Simulation summary

LAK run on B3N2As (space group P3m1) finished: volume = 8.5 Å³/atom
DFT-PBEsol run on Zr2Ni4AlSb (space group C2/m) finished: volume = 14.9 Å³/atom